First-principles data

Ru2Cu3PtAl6 (P4/mmm) by HISS → unit cell volume 159.7 Å³, number of formula units Z 1
Ba2OTe (P4/nmm) by HSE06+D3 → unit cell volume (Z = 2) 243.1 Å³
HfTi5In2 (Cmmm) by GGA-PBEsol → unit cell volume 290.2 Å³, number of formula units Z 2
LaPd (P21/m) by PET-OMat-S (machine-learned potential) → unit cell volume (4 atoms) 103.4 Å³